Calculated properties

| formula | symmetry | method | Debye mean of the sound speeds [km/s] | highest sound speed in any direction [km/s] | lowest sound speed in any direction [km/s] | acoustic impedance of a polycrystal [MRayl] | least lattice thermal conductivity at 300 K by Cahill's model [W/(m K)] |
|---|---|---|---|---|---|---|---|
| Li8 N12 W6 Zr1 | P3̄1m, no. 162 | r2SCAN | 4.30 | 7.52 | 3.52 | 58.8 | 1.44 |